Calculated properties

Crystal & Symmetry & Functional & Remark & Total magnetic moment per atom [Bohr magnetons per atom] \\
\hline
Sr2CoTcO6 & P-1, triclinic & r2SCAN+U & the magnetic order is undecided & 0.20 \\
RbSnSb & Imm2, orthorhombic & HSEsol & - & 0.00 \\